DFT results

crystal	space group	case	theory	remark	result
LaFe2Al9	I41/amd	-	DFT-r2SCAN	-	average Bader charge of La 1.35 e; average Bader charge of Fe -3.29 e; average Bader charge of Al 0.58 e
Ag₄Mg	Immm, no. 71	-	DFT-r2SCAN	-	number of electrons in occupied 4d states per Ag atom 9.9; occupied Ag 4d band center relative to the Fermi level -4.94 eV
PSiTa₂	P4mm, no. 99	-	DFT-HSE06	-	softest optical mode frequency at q = 0 (negative if unstable) 79.66 1/cm
O₆PaScSr₂	P2₁/c, no. 14	-	DFT-r2SCAN	-	cell volume per atom 14.6 Å^3/atom
α-quartz SiO2	P3221	C on O's site next to interstitial H	DFT-HSE06	-	ε(+/0) − Ev 1.59 eV; Ec − ε(+/0) 6.19 eV; ε(0/-) − Ev 5.16 eV; Ec − ε(0/-) 2.63 eV
LiFe2P3O10	P21/m	-	r2SCAN+U	-	number of electrons in occupied 3d states per Fe atom 6.2; normalized first moment of the occupied Fe 3d projected density of states about the VBM -3.36 eV; number of electrons in occupied 3p states per P atom 1.0; normalized first moment of the occupied P 3p projected density of states about the VBM -7.25 eV; number of electrons in occupied 2p states per O atom 5.0; normalized first moment of the occupied O 2p projected density of states about the VBM -5.02 eV
Sr2AuP2	C2/m	-	r2SCAN+rVV10	-	maximum ρλ over the transport axes 823 ×10⁻¹⁶ Ω m²
Co₂MoY₂	Immm, no. 71	-	DFT-r2SCAN	-	cell volume per atom 18.6 Å^3/atom
Ba2As	Fm-3m	(110) surface, 16.4 Å film	DFT-HSE06	-	WF 2.38 eV
wurtzite indium(III) phosphide	-	oxygen at the phosphorus position, defect formation energy minimized over growth conditions	r2SCAN+rVV10 with HSE06 band edges	-	formation energy in the +1 charge state with the Fermi level at the valence band maximum 0.82 eV; formation energy in the 0 charge state with the Fermi level at the valence band maximum 1.86 eV; formation energy in the -1 charge state with the Fermi level at the valence band maximum 3.24 eV
CaFe2O4-type strontium scandate	-	lanthanum at the strontium position, defect formation energy minimized over growth conditions	r2SCAN with HSE06 band edges	further charges may be stable	defect formation energy at mid-gap -1.49 eV
In2AlAs3	I-4m2	As on In's site	r2SCAN+rVV10 with HSE06 band edges	-	ε(2+/+) − Ev 0.11 eV; Ec − ε(2+/+) 1.01 eV; ε(+/0) − Ev 0.52 eV; Ec − ε(+/0) 0.60 eV